Computed values

Q: What does r2SCAN+rVV10 give for Ba2IrSbN (P4/mmm, tetragonal)?
A: The single-crystal elastic constant C11 is 96.3 GPa, the single-crystal elastic constant C12 is 28.6 GPa, the single-crystal elastic constant C13 is 24.6 GPa, the single-crystal elastic constant C33 is 337 GPa, the single-crystal elastic constant C44 is 21.6 GPa and the single-crystal elastic constant C66 is 22.5 GPa.

Q: What does r²SCAN give for Y2MgRh (P4/mmm)?
A: The shear modulus is 22.7 GPa, the modulus of elasticity is 60.2 GPa, the Poisson ratio (ν) is 0.33, the ρ_calc is 5.27 g cm⁻³, the bulk modulus (K) is 53.5 GPa and the Ranganathan–Ostoja-Starzewski anisotropy index is 1.4.

Q: What does rev-vdW-DF2 give for ordered MoReS3.5Se0.5 (P3m1, trigonal) (at 2 GPa)?
A: The density of electronic states g(E) within roughly 0.4 eV on either side of the Fermi level is 0.467 states/eV per atom.

Task: estimate the HSE06 result for BaAg2Te2 (Pnma, orthorhombic).
Answer: computed minimum vertical gap between the valence and conduction bands 1.47 eV, computed band gap with SOC 1.31 eV and computed minimum direct band gap with spin-orbit coupling 1.31 eV

Q: What does r²SCAN give for Ca2PtAuAl4 (Amm2, orthorhombic)?
A: The single-crystal elastic constant C11 is 121 GPa, the single-crystal elastic constant C12 is 70.0 GPa, the single-crystal elastic constant C13 is 20.9 GPa, the single-crystal elastic constant C22 is 165 GPa, the single-crystal elastic constant C23 is 44.1 GPa and the single-crystal elastic constant C33 is 87.3 GPa.

Q: What does DD-RSH-CAM give for the Ge_P defect in Zn7P10 (Fdd2, orthorhombic) (16b (0.05, 0.37, 0.6))?
A: The (+/0) thermodynamic transition level above the valence band edge is 0.42 eV, the (+/0) thermodynamic transition level below the conduction band edge is 1.65 eV, the (0/−) thermodynamic transition level above the valence band edge is 0.53 eV and the (0/−) thermodynamic transition level below the conduction band edge is 1.54 eV.

Task: estimate the r2SCAN+rVV10 result for amorphous Si–Ca–Zr–O–N (26.1 at.% Si, 9.4 at.% Ca, 5.3 at.% Zr, 33.2 at.% O and 26 at.% N) (remark: a learned potential made the glass).
Answer: harmonic specific heat at 500 K 0.818 J/g·K and harmonic specific heat at 600 K 0.864 J/g·K

Q: What does r²SCAN give for Sc3RhO (I4/mcm)?
A: The imaginary dielectric function ε2 (interband only) at 3 eV is 11 and the imaginary dielectric function ε2 (interband only) at 5 eV is 7.6.

Q: What does r²SCAN give for CoInSb (F-43m)?
A: The magnitude of the spin contribution to the cobalt magnetic moment in the presence of SOC is 0.68 Bohr magnetons.

Q: What does r²SCAN give for Ag5F2 (C2/m) (remark: elastically unstable)?
A: The single-crystal elastic constant C11 is 110 GPa, the single-crystal elastic constant C12 is 48.2 GPa, the single-crystal elastic constant C13 is 71.8 GPa, the single-crystal elastic constant C22 is 116 GPa, the single-crystal elastic constant C23 is 88.7 GPa and the single-crystal elastic constant C33 is 182 GPa.

Q: What does PBEsol give for NaAgF6 (R-3, rhombohedral) (under uniaxial strain of -1% in the [1-100] direction)?
A: The wavenumber of the lowest-lying optical phonon at the Brillouin zone centre (negative if imaginary) is 76.29 1/cm, the average ε∞ is 2.763 and the n∞ (orientational average) is 1.662.

Q: What does r2SCAN+U+rVV10 give for C10H18MnN4O10 (C2/m, monoclinic)?
A: The electron effective mass m* is 5.20 m_0.

Task: estimate the HSE06 result for Ag5AlCl8 (I-4m2, tetragonal).
Answer: computed minimum vertical gap between the valence and conduction bands 3.22 eV and computed band gap with SOC 3.16 eV

Task: estimate the r²SCAN result for Ti3VC2N2 (R-3m, rhombohedral).
Answer: computed bandgap energy 0.00 eV

Q: What does r²SCAN give for CaY2Au (Cmcm, orthorhombic)?
A: The Y 4d electron count per atom (filled states) is 2.2, the EF-referenced center of mass of the occupied Y 4d partial DOS is -1.25 eV, the Au 5d electron count per atom (filled states) is 9.6 and the EF-referenced center of mass of the occupied Au 5d partial DOS is -5.08 eV.

Q: What does rev-vdW-DF2 give for Fr2KInH2F4 (I4/mmm, tetragonal)?
A: The computed lowest direct bandgap is 4.947 eV.

Task: estimate the vdW-DF2 result for TiNb4 (C2/m, monoclinic).
Answer: volume per atom 18.9 Å³/atom

Task: estimate the r²SCAN result for BaZnOTe (P3m1, trigonal).
Answer: band gap Eg neglecting spin-orbit coupling (r2SCAN) 2.49 eV

Q: What does r2SCAN+rVV10 with HSE06 band edges give for CuGaS2 (103) on CuAlS2 (103), fit 4 (remark: not checked against measurements)?
A: The VBM of CuGaS2 relative to CuAlS2 is 0.29 eV and the CBM of CuGaS2 relative to CuAlS2 is -0.66 eV.

Task: estimate the SOGGA11-X result for LiSi2P3 (Imm2, orthorhombic).
Answer: volume per atom 18.9 Å³/atom

Task: estimate the SCAN result for ordered Nb2BSn0.5Ge0.5 (P-6m2, hexagonal).
Answer: density of electronic states g(E) within roughly 0.2 eV on either side of the Fermi level 0.488 states/eV per atom

Q: What does a dielectric-dependent hybrid with spin–orbit coupling give for the β-AlIn0.25Ga0.75O3/β-Al1.25In0.25Ga0.5O3 heterojunction, pseudomorphic on β-Ga2O3(001)?
A: The CBM of β-Al1.25In0.25Ga0.5O3 relative to β-AlIn0.25Ga0.75O3 is 0.130 eV, the computed band gap of β-AlIn0.25Ga0.75O3 is 5.706 eV and the computed band gap of β-Al1.25In0.25Ga0.5O3 is 5.923 eV.

Task: estimate the r²SCAN result for PtGeSb (P21/c).
Answer: asymmetry parameter of the electric field gradient at Ge 1, electric field gradient Vzz at Sb 8.51 ×10²¹ V/m², asymmetry parameter of the electric field gradient at Sb 0.78, Sb quadrupolar coupling constant CQ (absolute value) 112 MHz and highest Sb NQR frequency 30.6 MHz

Task: estimate the r²SCAN result for Ba2RhNbO6 (Fm-3m, cubic).
Answer: single-crystal elastic constant C11 332 GPa, single-crystal elastic constant C12 98.5 GPa and single-crystal elastic constant C44 88.5 GPa